With r2SCAN + spin-orbit coupling, we obtain for SnS (stannous sulfide) (P2_12_12_1, no. 19) a spin splitting of the valence band of 4 meV and a conduction band spin-splitting energy of 61 meV.
With DFT-r2SCAN, we obtain for FeRh5Zn2B2 (P4/mbm, no. 127) a density of states at the Fermi level of 0.26 per eV per atom.
With DFT-r2SCAN, we obtain for amorphous In89Sn11 oxide (remark: a learned potential made the glass) a static dielectric constant ε0 of 15.644.
With DFT-r2SCAN, we obtain for Zr4C2Bi (R-3m, no. 166) a 400–700 nm absorption cross section per volume of a sphere in water in the small-particle limit of 18 μm²/μm³ and a 700–1350 nm absorption cross section per volume of a sphere in water in the small-particle limit of 5.6 μm²/μm³.
With r2SCAN+rVV10, we obtain for Zn(BF4)2 (zinc fluoborate) (C2/m, no. 12) an energy above the convex hull of 42 meV/atom, a cohesive energy of the solid of 4.85 eV atom⁻¹ and a D_calc of 3.19 g/cm³.
With DFT-HSE06, we obtain for Sr2OPo (P4/nmm, no. 129) (+3% shear strain between [001] and [110]) a calculated direct gap Eg,dir of 2.613 eV.
Calculations on Ag3PdNi (P2/m, no. 10) (at 4 GPa) with DFT-HSE06 yield a DOS near EF (about ±0.2 eV) of 0.259 states/eV per atom.
With r2SCAN+U, we obtain for CoIn2TeO8 (Cmmm, no. 65) (at 600 K) a 50% thermal conductivity accumulation frequency at 100 nm grain size of 96 cm⁻¹ and a 90% thermal conductivity accumulation frequency at 100 nm grain size of 299 cm⁻¹.
With r2SCAN+rVV10, we obtain for cubic VN(100) on top of tetragonal InGaSb2(001) [zincblende (100)] (remark: this method failed a lab check: work of separation) an interfacial work of separation of 0.65 J/m2.
With DFT-PBEsol, we obtain for NiSi (nickel monosilicide) (Pmmn, no. 59) (+3.38% shear strain between [001] and [010]) a minimum optical phonon frequency ω_min at the Γ point (imaginary modes negative) of 181.9 cm⁻¹.
With DFT-HSE06, we obtain for CrAuPd6 (P4/mmm, no. 123) (remark: not the ground state) a calculated electronic band gap of 0.00 eV.
Calculations on NaTl3Cu4Te2O12 (C2/m, no. 12) with DFT-r2SCAN yield a conduction-band effective mass of 2.80 m₀.
With DFT-HSE06, we obtain for ZnInGaTe4 (I-4, no. 82) a minimum optical phonon frequency ω_min at the Γ point (imaginary modes negative) of 54.09 cm⁻¹.
Calculations on a random alloy of As2S2.25Se0.75 (P21/c) with DFT-HSE06 yield an Ec(Γ) − E_VBM of 2.53 eV and a band gap from the valence band maximum to the conduction band edge near k = (0.23, 0.31, −0.28) of 2.63 eV.
With DFT-r2SCAN, we obtain for Y4W2Ge3C3 (C2/c, no. 15) an electric field gradient (EFG) Vzz at tungsten nuclei of 13.9 ×10²¹ V/m² and a (Vxx − Vyy)/Vzz at the W site of 0.54.
Calculations on ScRuGa3 (Pm-3m, no. 221) with DFT-r2SCAN yield a Drude plasma frequency of 3.6 eV, a r.m.s. band velocity at the Fermi level of 0.57 ×10⁶ m/s, a DOS at EF summed over both spin channels of 0.25 per eV per atom, an EPC constant λ of 0.31, an electron-phonon coupling parameter for transport of 0.32 and an energy below which phonons contribute 50% of the transport coupling constant λtr of 15 meV.